Computed values

According to r2SCAN meta-GGA, U2VO7(PO4) (I-4m2) has a theoretical density of 4.17 g/cm3 and an E_coh of 6.19 eV atom⁻¹.
At the HSEsol level, monoclinic ordered GeS0.5Te0.25Se0.25 (Pm, no. 6) shows a calculated bandgap energy of 1.15 eV.
At the GGA-PBE level, orthorhombic HfPtAl (Pnma, no. 62) shows a theoretical density of 12.54 g/cm3, an E_compound − E_competing phases of 30 meV per atom, an E_coh of 6.13 eV atom⁻¹ and a density of states at the Fermi energy of 0.52 per eV per atom.
According to GGA-PBEsol, rhombohedral WMoN (R3m, no. 160) (on the lattice of TaMoN) has a lowest optical-branch frequency at the BZ center (negative for an imaginary mode) of 103.1 cm⁻¹, a phonon-limited basal-plane resistivity at room temperature of 36.62 μΩ cm, a ρ_ph(300 K) along c of 56.33 μΩ cm, a dimensionless electron–phonon coupling λ_el-ph of 0.777 and an electron MFP at room temperature of 2.846 nm.
According to r²SCAN0, matlockite-type barium fluoride chloride (P4/nmm, no. 129) has a ΔE_f of -3.72 eV atom⁻¹.
According to r2SCAN meta-GGA, tetragonal BaAl2Te4 (I422, no. 97) has a calculated bandgap energy of 2.02 eV.
At the GGA-PBE level, tetragonal Co2PtPdSi2 (P-4m2, no. 115) (+4.5% uniaxial strain along [001]) shows a unit cell dimension a of 3.861 Å, a c-axis lattice parameter of 5.705 Å, a theoretical density of 9.284 g/cm3, an average nearest-neighbour interatomic distance of 2.369 Å, a min. Pd–1NN distance of 2.512 Å and a longest Pd bond length in the first coordination shell of 2.853 Å.
At the rVV10 level, trigonal ScGe2SbTe5 (P3m1, no. 156) (remark: without LO-TO splitting) shows a highest phonon wavenumber at q = 0 (without LO–TO splitting) of 219 cm⁻¹.
According to r²SCAN+rVV10, the orthorhombic BaIn2Te4(011) surface (Cccm, no. 66) has an E_surf of 0.31 J m⁻².
At the r2SCAN meta-GGA level, tetragonal LiScZrO4 (P4_322, no. 95) shows a cell volume per atom of 12.3 A^3/atom.
According to HSE06 hybrid DFT, orthorhombic Ra2CaCl6 (Immm, no. 71) has a calculated E_g (direct) of 6.37 eV.
According to DFT-LDA, tetragonal ordered LiZnAs0.5P0.5 (P-4m2, no. 115) (1 + 1 superlattice) has an orientationally averaged effective hole mass (harmonic average) of 0.186 m_0.